{"formula": "perovskite BaHfS₃", "case": "neutral sulfur vacancy defect (Vac_S), 4c site (0.5, 0.25, 0.56), under S-rich conditions", "xc": "r2SCAN", "formation energy E_f [eV]": 3.8}
{"formula": "Pd₆CuZn₂", "sg": "Fmmm, no. 69", "xc": "r2SCAN", "bulk modulus [GPa]": 170}
{"formula": "NaSb₃O₄Br₂", "sg": "Amm2, no. 38", "xc": "r²SCAN shifted to the HSE06 gap", "refractive index along the a axis at 589 nm": 2.47, "refractive index at 589 nm for light polarized along b": 2.48, "real part of the refractive index for E ∥ c at 589 nm": 2.31}
{"formula": "Cu2Ge3Te4", "sg": "C2/m", "xc": "r²SCAN+rVV10", "distance to the convex hull [meV/atom]": 125, "atomization energy per atom [eV atom⁻¹]": 3.35, "D_calc [g/cc]": 6.55, "ΔEf with SOC [eV atom⁻¹]": 0.043}
{"formula": "Ca₂TaWO₆", "sg": "R3, no. 146", "xc": "r²SCAN+U", "root-mean-square displacement of Ca along one axis at 0 K [Å]": 0.051, "root-mean-square displacement of Ta along one axis at 0 K [Å]": 0.026, "root-mean-square displacement of W along one axis at 0 K [Å]": 0.026, "root-mean-square displacement of O along one axis at 0 K [Å]": 0.059}
{"formula": "C₁₁H₉N₃", "sg": "P1̄, no. 2", "xc": "r²SCAN+rVV10", "formation energy per atom [eV atom⁻¹]": 0.1}
{"formula": "CaLaCrVO₆", "sg": "Pc, no. 7", "xc": "r²SCAN+U", "magnetization M [μ_B/atom]": 0.0}
{"formula": "NiAl(110) on Cu(110)", "xc": "r²SCAN+rVV10", "work of separation W_sep [J m⁻²]": 3.12, "shortest distance across the interface [Å]": 2.37, "contact potential difference [eV]": 0.396}
{"formula": "Sr₂La₆Cu₃TiO₁₆", "sg": "Cmmm, no. 65", "xc": "r²SCAN+U", "distance to the convex hull [meV/atom]": 23, "D_calc [g/cc]": 6.55}
{"formula": "forsterite (Mg₂SiO₄)", "sg": "Pnma, no. 62", "case": "(100) surface", "xc": "r2SCAN", "surface formation energy [J m⁻²]": 1.2}
{"formula": "β-Ga₂O₃", "sg": "C2/m, no. 12", "case": "lithium-beryllium pair (Li_Ga–Be_Ga)", "xc": "HSE06", "remark": "the host may rearrange around Be_Ga–Li_Ga(+2); the host may rearrange around Be_Ga–Li_Ga(+1)", "(+2/+1) defect level above the top of the valence band [eV]": 0.46, "(+2/+1) defect level below the bottom of the conduction band [eV]": 3.73}
{"formula": "ZnPdF₆", "sg": "R3̄, no. 148", "xc": "r2SCAN", "number of electrons in occupied 3d states per Zn atom": 9.9, "occupied Zn 3d band center relative to the valence band maximum [eV]": -3.31, "number of electrons in occupied 4d states per Pd atom": 7.5, "occupied Pd 4d band center relative to the valence band maximum [eV]": -3.31, "number of electrons in occupied 2p states per F atom": 5.6, "occupied F 2p band center relative to the valence band maximum [eV]": -2.86}